First-principles data

formula, space group, system, functional, remark, result
ScAu5, P-62m, -, r2SCAN meta-GGA, -, mean Bader basin volume (Sc) 10.2 Å³; mean Bader basin volume (Au) 19.4 Å³
Y3TaO7, C222_1, "Y monovacancy (V(Y)), 4a site at (-0.03, 0, 0)", r²SCAN with HSE06 band edges, -, unpaired electrons (charge +2) 1; unpaired electrons (charge 0) 1; unpaired electrons (charge -1) 0.00; unpaired electrons (charge -2) 1; unpaired electrons (charge -3) 0.00
ordered HfSe1.5S0.5, Pmn2_1, temperature: 300 K, r²SCAN+rVV10, -, lattice thermal conductivity 7.4 W/(m K); isotopically pure lattice thermal conductivity 7.4 W/(m K); lattice thermal conductivity in 100 nm grains 4.1 W/(m K); lattice thermal diffusivity 4.7 mm²/s; isochoric heat capacity 1.57 MJ/(m³ K); heat capacity weighted anharmonic linewidth percent of frequency 2.5
Fe2Ni8Ge, C2/m, -, r²SCAN + spin-orbit coupling, -, spin magnetisation 1.00 T
RbHgF, P4/nmm, -, r²SCAN+rVV10, -, energy above hull 102 meV/atom; cohesive energy 2.66 eV/atom; density 6.73 g/cm³; formation energy with spin-orbit coupling -1.824 eV/atom
InGa6P7, Imm2, -, DFT (PBEsol), -, volume 20.8 Å³ per atom
BaAgScSe3, P21/m, "Ba on Ag's site, in the growth that favours it most", r²SCAN+rVV10 with HSE06 band edges, -, formation energy with Fermi level in mid gap 3.36 eV
ordered ZnS0.4Se0.2Te0.4, Cm, "(010) slab, 6.0 Å thin film", DFT (PBEsol), -, surface ionization energy 5.57 eV
MgFeP2O7, P-1, -, r²SCAN+U, -, net magnetic moment 0.00 μB per atom
C10H14CuIS2, C2/m, free holes, HSE06 + spin-orbit coupling, "The holes are so heavy that they may hop rather than move in bands, which the calculation assumes", highest power factor over relaxation time (300 K) 2.4 ×10¹⁰ W/(m K² s); highest power factor over relaxation time (600 K) 1.5 ×10¹⁰ W/(m K² s); highest power factor over relaxation time (900 K) 1.3 ×10¹⁰ W/(m K² s)
B1 NaH(100) with a hexagonal NbN(10-10) overlayer, -, -, r²SCAN+rVV10, -, shortest distance across 1.91 Å; interface dipole 1.81 eV
CuNi2Co3S8, R3m, -, r2SCAN meta-GGA, -, mean Bader basin volume (Cu) 12.8 Å³; mean Bader basin volume (Ni) 10.9 Å³; mean Bader basin volume (Co) 9.0 Å³; mean Bader basin volume (S) 18.1 Å³